Computed values

DFT (r2SCAN) run on BeGe2O7Sr2 in P-421m, #113 finished: elastic shear modulus = 51.1 GPa, Young modulus = 131 GPa, Poisson's coefficient ν = 0.28, density = 4.56 g/cm3, bulk modulus under hydrostatic loading = 101 GPa, universal elastic anisotropy (A_U) = 0.19
DFT (r2SCAN) run on GaMgPd6 in Cmmm, #65 finished: elastic shear modulus = 43.8 GPa, Young modulus = 120 GPa, Poisson's coefficient ν = 0.37, density = 10.2 g/cm3, bulk modulus under hydrostatic loading = 155 GPa, universal elastic anisotropy (A_U) = 2.2
DFT (r2SCAN) run on F6K4Zn in R-3c, #167 finished: elastic shear modulus = 20 GPa, Young modulus = 51 GPa
DFT (r2SCAN) run on Co4FePr in P-6m2, #187 finished: elastic shear modulus = 47 GPa, Young modulus = 125 GPa
DFT (r2SCAN) run on Mn3S8Sc3 in C2/m, #12 finished: elastic shear modulus = 28.2 GPa, Young modulus = 75.1 GPa, Poisson's coefficient ν = 0.33, density = 3.18 g/cm3, bulk modulus under hydrostatic loading = 74.9 GPa, universal elastic anisotropy (A_U) = 0.53
DFT (r2SCAN) run on Cu2GeMgSe4 in I-42m, #121 finished: elastic shear modulus = 25 GPa, Young modulus = 66 GPa
DFT (r2SCAN) run on AlLa3O6 in Cmc21, #36 finished: elastic shear modulus = 49.1 GPa, Young modulus = 130 GPa, Poisson's coefficient ν = 0.33, density = 5.76 g/cm3, bulk modulus under hydrostatic loading = 124 GPa, universal elastic anisotropy (A_U) = 0.25
DFT (r2SCAN) run on CaGe4Ir2Y in Immm, #71 finished: elastic shear modulus = 51.6 GPa, Young modulus = 136 GPa, Poisson's coefficient ν = 0.32, density = 8.81 g/cm3, bulk modulus under hydrostatic loading = 123 GPa, universal elastic anisotropy (A_U) = 0.62
DFT (r2SCAN) run on Fe2Zn in P-3m1, #164 finished: elastic shear modulus = 63 GPa, Young modulus = 165 GPa
DFT (r2SCAN) run on Hf3Zn in Pm-3m, #221 finished: elastic shear modulus = 56.5 GPa, Young modulus = 144 GPa, Poisson's coefficient ν = 0.28, density = 12.6 g/cm3, bulk modulus under hydrostatic loading = 108 GPa, universal elastic anisotropy (A_U) = 0.12
DFT (r2SCAN) run on Hf3Sn2Ti4 in C2/m, #12 finished: elastic shear modulus = 56.3 GPa, Young modulus = 145 GPa, Poisson's coefficient ν = 0.29, density = 8.99 g/cm3, bulk modulus under hydrostatic loading = 112 GPa, universal elastic anisotropy (A_U) = 2.2
DFT (r2SCAN) run on KNpO8S2 in P-1, #2 finished: elastic shear modulus = 27.0 GPa, Young modulus = 69.2 GPa, Poisson's coefficient ν = 0.28, density = 4.88 g/cm3, bulk modulus under hydrostatic loading = 51.8 GPa, universal elastic anisotropy (A_U) = 1.2
DFT (r2SCAN) run on Ga5HfPt in P4/mmm, #123 finished: elastic shear modulus = 34.9 GPa, Young modulus = 95.2 GPa, Poisson's coefficient ν = 0.36, density = 9.97 g/cm3, bulk modulus under hydrostatic loading = 115 GPa, universal elastic anisotropy (A_U) = 0.24
DFT (r2SCAN) run on AsBBa3O3 in P63/mmc, #194 finished: elastic shear modulus = 30 GPa, Young modulus = 74 GPa
DFT (r2SCAN) run on Ag2SrZn2 in I4/mmm, #139 finished: elastic shear modulus = 13.6 GPa, Young modulus = 37.8 GPa, Poisson's coefficient ν = 0.39, density = 6.67 g/cm3, bulk modulus under hydrostatic loading = 57.9 GPa, universal elastic anisotropy (A_U) = 2.5
DFT (r2SCAN) run on La4MgO13Si3 in P63, #173 finished: elastic shear modulus = 53.5 GPa, Young modulus = 141 GPa, Poisson's coefficient ν = 0.31, density = 5.23 g/cm3, bulk modulus under hydrostatic loading = 126 GPa, universal elastic anisotropy (A_U) = 0.19